First-principles data

At the r²SCAN+U+rVV10 level, Mn3SBr7 (P3) shows a magnetic moment per formula unit of 12.00 μB.
According to hybrid DFT (HSE06), NbRhCo4 (F-43m) has a net magnetic moment of 7.72 μB per formula unit.
At the hybrid DFT (HSE06) level, chalcopyrite MgSiN2 (I-42d, No. 122) shows a net magnetisation of 0.00 μB per formula unit.
According to r²SCAN+rVV10, Al3 In1 Se8 Zn2 (P-4, No. 81) has a magnetic moment of 0.00 μB/formula unit.
According to DFT (r2SCAN), Ge2MoN4 (P-6m2) has a magnetic moment per formula unit of 0.00 μB.
At the r²SCAN+rVV10 level, B1 F1 O1 (P6_3, No. 173) shows a net moment per formula unit of 0.00 μB.
At the r²SCAN+U+rVV10 level, Ba2 I6 Mn1 (P2_1/c, No. 14) shows a net magnetic moment of 0.00 μB/formula unit.
At the DFT (PBE) level, K2Mn(SO4)2·2H2O (P-1, No. 2) (remark: in its own antiferromagnetic order) shows a net moment of 0.00 μB/formula unit.
At the r²SCAN+U level, Lu3Ga3Mo2O12 (Ia-3d) shows a total magnetic moment of 0.00 μB per formula unit.
According to DFT (PBEsol), Co1 V1 (Pm-3m, No. 221) has a magnetic moment of 1.82 μB per formula unit.
According to r²SCAN+D4, Au1 F1 Hg1 S1 (C2/c, No. 15) has a magnetic moment of 0.00 μB/formula unit.
According to DFT (PBEsol), Nb2 O4 Rb1 (Cmc2_1, No. 36) has a magnetic moment per formula unit of 0.00 μB.
At the rSCAN level, Co1 Cu1 Pt2 (P4/mmm, No. 123) (remark: other calculations of this phase find no net moment) shows a net moment per formula unit of 2.59 μB.
According to r²SCAN+rVV10, Cd1 K1 Sb1 (P4/nmm, No. 129) has a net moment of 0.00 μB/formula unit.
At the DFT (r2SCAN) level, Lu6Ni2Sn (Immm) shows a magnetic moment per formula unit of 0.00 μB.
According to r²SCAN+D4, C2HPN2 (Cm, No. 8) has a total magnetic moment of 0.00 μB/formula unit.